1. PbSbTe3 [P21/m]: LDA volume of the conventional unit cell (10 atoms) 308.5 Å³
2. willemite-II Si3N4 [I-43d]: PBEsol+D3 volume of the conventional unit cell (28 atoms) 268.8 Å³
3. rhombohedral Hf3TiS8 (hafnium titanium sulfide) [R-3m]: HSE06+D3 volume of the conventional unit cell (hexagonal axes) 805.3 Å³, number of atoms in the cell 36
4. tetragonal CdTe (cadmium telluride) [P42/mnm]: PBEsol volume of the conventional unit cell 289.7 Å³, number of formula units Z 4
5. tetragonal HfSiO [P4/nmm]: PBEsol volume of the conventional unit cell (6 atoms) 76.24 Å³, volume per atom 12.71 Å³
6. tetragonal Pb4GeS3Se2 [I4mm]: HSE06 volume of the conventional unit cell 539.4 Å³, number of formula units Z 2
7. orthorhombic ThIr2As (thorium iridium arsenide) [Cmcm]: r2SCAN volume of the conventional unit cell (16 atoms) 308.6 Å³
8. monoclinic Zn3CdHg2O6 (zinc cadmium mercury oxide) [Cm]: HSE06 volume of the conventional unit cell 312.0 Å³, number of atoms in the cell 24
9. hexagonal Sr-Zn compound SrZn2 [P6/mmm]: PET-OMAD-S (machine-learned potential) volume of the conventional unit cell 72.89 Å³, number of formula units Z 1
10. hexagonal Dy-Ga-Al compound DyGaAl [P-6m2]: r2SCAN volume of the conventional unit cell 60.81 Å³, number of formula units Z 1
11. tetragonal Na4TeO5 [I4/m]: r2SCAN volume of the conventional unit cell 250.8 Å³, number of atoms in the cell 20
12. orthorhombic SnSi2Ge3 [Cmc21]: PET-OMAD-S (machine-learned potential) volume of the conventional unit cell 559.2 Å³, number of formula units Z 4
13. Zr2HfIn3 [P4/mmm]: vdW-DF3-opt1 volume of the conventional unit cell 127.2 Å³, number of atoms in the cell 6
14. tetragonal Re3Mn3In2C2 (rhenium manganese indium carbide) [P-4m2]: PBEsol (remark: not the ground state) volume of the conventional unit cell (10 atoms) 129.8 Å³, volume per atom 12.98 Å³
15. monoclinic Li2Mn3GaO8 (lithium manganese gallium oxide) [C2/m]: r2SCAN+U volume of the conventional unit cell (28 atoms) 279.7 Å³, volume per atom 9.990 Å³
16. monoclinic Rb2KHoF6 (rubidium potassium holmium fluoride) [P21/c]: r2SCAN+rVV10 volume of the conventional unit cell 382.8 Å³, number of formula units Z 2, volume per atom 19.14 Å³